Simulation summary

Compound, Symmetry, Case, Theory, Remark, Result, lab value
Ti3Cr2C2N3, "I4mm, No. 107", at 12 GPa, DFT-PBEsol, -, volume 8.7 Å³/atom, -
MnFe, "P4/mmm, No. 123", -, DFT-r2SCAN, -, largest atomic moment 3.50 μB; magnetisation 1.15 T; size of the spin polarisation at Fermi level 29 %; lead of parallel spins over the best other order -117.5 meV per magnetic atom, -
CaCu2F6, "I4/mmm, No. 139", -, r2SCAN+U, -, energy above hull 77 meV/atom; density 4.24 g/cm³, -
AgMg2InSe4, "I-42m, No. 121", nitrogen incorporated on the selenium sublattice, r2SCAN+rVV10 with HSE06 band edges, further charges may be stable, zero phonon line (electron capture at charge 0) 1.57 eV; relaxation energy (electron capture at charge 0) 0.29 eV; mean phonon energy (electron capture at charge 0) 37 meV; lower bound on the Huang Rhys factor (electron capture at charge 0) 7.9; classical barrier to nonradiative capture (electron capture at charge 0) 1.37 eV; emission peak if radiative (electron capture at charge 0) 1.27 eV, -
L12 TaCo3, -, (100) facet, DFT-r2SCAN, -, surface energy 2.73 J/m2, -
Rb4LaCe3S8, "R-3m, No. 166", -, r2SCAN+rVV10, -, electron density of states mass 2.2 m_e; effective density of conduction states at 300 K 8e+19 per cm³; distance to the next conduction band of its spin 0.00 eV; distance to the conduction bottom of the other spin 0.11 eV; hole density of states mass 23 m_e; effective density of valence states at 300 K 2.8e+21 per cm³, -
Pd2P2O7 (palladium(II) diphosphate), "C2/c, No. 15", at a temperature of 600 K, DFT-r2SCAN, -, cubic forces at classical thermal displacements percent of harmonic 18; four phonon percent of heat carrying phonons scattering 41; tunnelling percent of conductivity 17, -
AlB4N5, "I-4m2, No. 119", at 5 GPa, HSE06+BSE, -, binding energy of the lowest direct exciton 0.386 eV; refractive index at 589 nm with excitons 2.148, -
Ruddlesden-Popper SrLa2Al2O7, -, -, DFT-r2SCAN, -, mean Bader basin volume (Sr) 14.8 Å³; mean Bader basin volume (La) 17.3 Å³; mean Bader basin volume (Al) 3.2 Å³; mean Bader basin volume (O) 12.7 Å³, -
KLaGeS4, "P21, No. 4", -, r2SCAN and r2SCAN+rVV10, -, refractive indices for light polarised (at θ = 3° from z and φ = 0° from x) 1.960; refractive indices for light polarised (along b) 2.192; refractive indices for light polarised (at θ = 87° from z and φ = 180° from x) 2.232, -
Ca5Al2Sb6, "Pbam, No. 55", "tellurium incorporated on the antimony sublattice, Wyckoff site 4h, x = 0.16, y = 0.09, z = 0.5, growth conditions giving the lowest defect formation energy", r2SCAN+rVV10 with HSE06 band edges, further charges may be stable, formation energy with Fermi level in mid gap 0.75 eV, -
Fm-3m TaC(100) on I41/amd YSi2(001), -, -, r2SCAN+rVV10, -, work of separation 1.43 J/m²; shortest distance across 1.90 Å; contact potential -0.973 eV, -
BaSrMnS3, "Cmcm, No. 63", -, r2SCAN + spin-orbit coupling, -, magnetic anisotropy constant 0.047 MJ/m³; magnetic anisotropy energy 0.047 meV per magnetic atom, -
La4SnAs2S, P2/m, -, r2SCAN+rVV10, -, interband ε2 (0.5 eV) 23; interband ε2 (0.75 eV) 20; interband ε2 (1 eV) 14; interband ε2 (1.25 eV) 10; interband ε2 (1.5 eV) 9.2; interband ε2 (2 eV) 7.5, -
Ni8RuRh2, "C2/m, No. 12", 99Ru Mössbauer spectrum, DFT-r2SCAN, -, isomer shift against Ru metal (Ru) -0.08 mm/s; quadrupole coupling (Ru) 0.09 mm/s; field gradient Vzz (Ru) 1.12 ×10²¹ V/m²; field gradient's asymmetry (Ru) 0.08, -
K3Ta2SbO9, "P-3m1, No. 164", -, DFT-r2SCAN, -, lowest optical phonon at the zone centre (negative if imaginary) 158.4 cm⁻¹; mean electronic relative permittivity 4.410; long-wavelength refractive index (mean over directions) 2.100; birefringence (extraordinary less ordinary index) -0.012, -
SrCoN3, "C2/m, No. 12", -, DFT-r2SCAN, -, energy of formation -0.40 eV/atom, -
SrZrNi2, P4/mmm, -, DFT-HSE06, -, lowest optical phonon at the zone centre (negative if imaginary) 56.09 cm⁻¹, -
C12H19O4P, "P21, No. 4", -, r2SCAN+rVV10, -, mean Bader charge (C) 0.03 e; mean Bader charge (H) 0.09 e; mean Bader charge (P) 3.88 e; mean Bader charge (O) -1.47 e, -
PaVCo2H6, "R-3m, No. 166", -, DFT-r2SCAN, -, magnetisation 0.59 T; spin polarisation at Fermi level 70 %, -
Cu2InO4, "I41/a, No. 88", -, r2SCAN+rVV10, -, largest atomic moment 0.56 μB; magnetisation 0.00 T, -
ZrNi8Au3, R3m, -, DFT-r2SCAN, -, resistivity times mean free path along worst axis 29.7 ×10⁻¹⁶ Ω m²; spin polarisation of current 0.0 %, -
ilmenite-type ZnSnO3, R-3, "(10-17) surface, ending in O over ZnO and SnO, from the bulk band edges", DFT-r2SCAN, -, surface electron affinity 5.46 eV, -
La3Co4Ga4, "I-43m, No. 217", -, DFT-r2SCAN, -, "electrons per atom (filled shells, La 5d) 2.3; band centre from the Fermi level (filled shells, La 5d) -2.26 eV; electrons per atom (filled shells, La 4f) 0.2; band centre from the Fermi level (filled shells, La 4f) -1.26 eV; electrons per atom (filled shells, Co 3d) 7.8; band centre from the Fermi level (filled shells, Co 3d) -1.91 eV", -
V3BC2, "Cmcm, No. 63", ISPIN = 1, DFT-r2SCAN, -, density 5.57 g/cm³; cohesive energy 6.57 eV/atom; states at Fermi level 0.479 per eV per atom, -
CuInSeS, "R3m, No. 160", at a temperature of 300 K, DFT-r2SCAN, "metallic, and in good metals electrons carry most of the heat; the lattice part leaves out scattering by electrons, so may be too high", lattice thermal conductivity within one 100 nm grain (a) 3.7 W/(m K); lattice thermal conductivity within one 100 nm grain (b) 3.7 W/(m K); lattice thermal conductivity within one 100 nm grain (c) 2.4 W/(m K), -
C12H12BN8Tl, "P-1, No. 2", -, r2SCAN + spin-orbit coupling, -, valence spin splitting 0.00 meV; valence spin splitting coefficient α 0.00 eV Å; conduction spin splitting 0.00 meV; conduction spin splitting coefficient α 0.00 eV Å, -
Ni2W2S3Se5, "P3m1, No. 156", lattice fixed to that of Sn2W2S3Se5, PBEsol+DMFT, -, largest lasting moment of a d shell in the paramagnet 0.056 μB; largest instantaneous moment of a d shell 1.106 μB; mass enhancement of the quasiparticles 1.032, -
C24H27NO6, "P1, No. 1", -, r2SCAN+rVV10, -, gap slope with pressure -131 meV/GPa; computed gap slope with log volume 1.65 eV; computed least direct gap slope with log volume 1.62 eV; hydrostatic bulk modulus 12.6 GPa, -
BeAl2O4, Pnma, -, DFT-HSE06, -, computed band gap 8.38 eV, band gap = 9.0 eV (approximate value)
Sr3RhP2, "Pnma, No. 62", -, r2SCAN+rVV10, -, plasma frequency 2.04 eV; rms Fermi velocity 3.41 ×10⁵ m/s; resistivity times mean free path 43.7 ×10⁻¹⁶ Ω m²; lowest plasma frequency 0.35 eV; highest plasma frequency 3.48 eV; resistivity times mean free path along best axis 15.4 ×10⁻¹⁶ Ω m², -
Ca4TlPbN2, "Amm2, No. 38", -, DFT-r2SCAN, -, permittivity at 633 nm (ε1) 4.6; permittivity at 633 nm (ε2) 10, -